Computed values

At the HSEsol level, Cs24Th11TiSe36 [Cm] shows a unit cell volume (144 atoms) of 5247 Å³.
At the PET-MAD-S 1.6 (machine-learned potential) level, HfNb2Mo [Immm] shows a unit cell volume (Z = 2) of 147.9 Å³.
According to PBEsol, HgZnTe2 [R3m] has a unit cell volume (hexagonal axes) of 749.5 Å³ and a number of formula units Z of 6.
According to r²SCAN, BaCd2AgZn [Fmm2] has a unit cell volume (20 atoms) of 512.4 Å³.
According to MACE-MPA-0 (machine-learned potential), InGaO3 [Pnma] has a unit cell volume of 218.6 Å³, a number of atoms in the cell of 20 and a volume per atom of 10.93 Å³.
According to rVV10, Sn4Se7S [R3m] has a unit cell volume (hexagonal axes) of 976.0 Å³, a number of formula units Z of 3 and a volume per atom of 27.11 Å³.
At the PBE level, Na2La2Sb2O [Imm2] shows a unit cell volume (Z = 2) of 384.4 Å³.
According to PET-OMat-S (machine-learned potential), B2 iron rhodium [Pm-3m] has a unit cell volume of 27.07 Å³, a number of atoms in the cell of 2 and a volume per atom of 13.54 Å³.